First-principles data

Formula & Space group & System & Theory & Result \\
\hline
NiAs-type scandium monotelluride & - & uniaxial strain ε = +1.5% along [11$\bar{2}$0] & GGA-PBEsol & lowest optical phonon at the zone centre (negative if imaginary) 119.6 cm⁻¹ \\
orthorhombic BaCaPbBi & Pmmm & - & PET-OMAD-S (machine-learned potential) & lowest optical phonon at the zone centre (negative if imaginary) 43.06 cm⁻¹ \\
tetragonal HfZrRu$_{2}$Sb$_{2}$ & P$\bar{4}$m2 & uniaxial strain ε = +1.2% along [110] & GGA-PBEsol & lowest optical phonon at the zone centre (negative if imaginary) 90.64 cm⁻¹ \\
MnAlSn & Pnma & +0.8% biaxial strain in the (001) plane & HSE & lowest optical phonon at the zone centre (negative if imaginary) 96.00 cm⁻¹ \\
cubic Mn$_{3}$ZnC & Pm$\bar{3}$m & +2.4% biaxial strain in (110), no Poisson relaxation & HSE & lowest optical phonon at the zone centre (negative if imaginary) 122.4 cm⁻¹ \\
rhombohedral ZnGeN$_{2}$ (zinc germanium nitride) & R3m & - & GGA-PBEsol & lowest optical phonon at the zone centre (negative if imaginary) 120.2 cm⁻¹; mean lattice thermal conductivity at 300 K 49.61 W/(m K); lattice thermal conductivity across the c axis at 300 K 52.91 W/(m K); lattice thermal conductivity along the c axis at 300 K 43.01 W/(m K); mean lattice thermal conductivity at 300 K with a single isotope of each element 57.17 W/(m K) \\
NiAs-type barium monoxide & - & uniaxial strain ∥ [1$\bar{1}$00]: +2.4%, transverse dimensions constant & B3LYP & lowest optical phonon at the zone centre (negative if imaginary) 69.66 cm⁻¹ \\
monoclinic In$_{3}$GaP$_{2}$Sb$_{2}$ & C2/m & lattice parameters set to In$_{3}$GaAs$_{2}$Sb$_{2}$ values & GGA-PBEsol & lowest optical phonon at the zone centre (negative if imaginary) -44.47 cm⁻¹ \\
B20 iron monosilicide & - & +3% biaxial strain in (001), no Poisson relaxation & PET-MAD-S 1.6 (machine-learned potential) & lowest optical phonon at the zone centre (negative if imaginary) 187.6 cm⁻¹ \\
Ta5Fe & P4/mmm & +2.4% biaxial strain in the (100) plane & PET-OMat-S (machine-learned potential) & lowest optical phonon at the zone centre (negative if imaginary) 55.16 cm⁻¹ \\
TaIrSi & F-43m & - & PET-MAD-S 1.6 (machine-learned potential) & lowest optical phonon at the zone centre (negative if imaginary) 203.1 cm⁻¹ \\
Sr3Ga3Ge2SbO14 & P321 & - & r2SCAN+D3(BJ) & lowest optical phonon at the zone centre (negative if imaginary) 50.15 cm⁻¹; mean electronic relative permittivity 3.252; long-wavelength refractive index (mean over directions) 1.803; birefringence (extraordinary less ordinary index) 0.027 \\
cubic NaLaRuH$_{6}$ & F$\bar{4}$3m & - & r²SCAN & lowest optical phonon at the zone centre (negative if imaginary) 154.4 cm⁻¹; mean electronic relative permittivity 4.910; long-wavelength refractive index (mean over directions) 2.216; birefringence (extraordinary less ordinary index) 0.000 \\
NaTl4Br3I2 & C2/m & - & GGA-PBEsol & lowest optical phonon at the zone centre (negative if imaginary) 19.66 cm⁻¹; mean electronic relative permittivity 5.152; long-wavelength refractive index (mean over directions) 2.270 \\
Cu2SnBr6 & R-3 & at 4 GPa & HSE06+D3 & lowest optical phonon at the zone centre (negative if imaginary) 33.81 cm⁻¹ \\
Cs5AgCl4 & I4/mmm & -0.8% uniaxial strain along [001] & PET-MAD-S 1.6 (machine-learned potential) & lowest optical phonon at the zone centre (negative if imaginary) 16.25 cm⁻¹ \\
CuInSn & P42/mmc & - & GGA-PBEsol & lowest optical phonon at the zone centre (negative if imaginary) 65.16 cm⁻¹; resistivity from phonons at 300 K (in the basal plane) 7.245 μΩ cm; resistivity from phonons at 300 K (along c) 8.029 μΩ cm; electron-phonon coupling constant λ 0.389; electrons' mean free path at 300 K 13.73 nm \\
Na2MgSiSe4 & I-42m & - & MACE-MPA-0 (machine-learned potential) & lowest optical phonon at the zone centre (negative if imaginary) 29.52 cm⁻¹ \\
MgZn3Sn4As8 & P1 & - & r²SCAN & lowest optical phonon at the zone centre (negative if imaginary) 48.13 cm⁻¹ \\
rhombohedral Ba$_{2}$NiHg & R3m & lattice parameters set to Ba$_{2}$NiZn values & r²SCAN & lowest optical phonon at the zone centre (negative if imaginary) 43.46 cm⁻¹ \\
trigonal Ga$_{4}$N$_{3}$As & P3m1 & uniaxial strain ∥ [1$\bar{1}$00]: +3%, transverse dimensions constant & PET-MAD-S 1.6 (machine-learned potential) & lowest optical phonon at the zone centre (negative if imaginary) 67.79 cm⁻¹ \\
hexagonal Hf$_{4}$ZnAlN$_{2}$ & P$\bar{6}$m2 & - & GGA-PBEsol & lowest optical phonon at the zone centre (negative if imaginary) 54.24 cm⁻¹ \\
SrIrZn2 & R3m & -4.5% biaxial strain in the (0001) plane & r²SCAN & lowest optical phonon at the zone centre (negative if imaginary) 41.19 cm⁻¹ \\
cubic NaCdP & F$\bar{4}$3m & - & GGA-PBEsol & lowest optical phonon at the zone centre (negative if imaginary) 161.2 cm⁻¹; mean lattice thermal conductivity at 300 K 3.419 W/(m K); mean lattice thermal conductivity at 300 K with a single isotope of each element 3.452 W/(m K) \\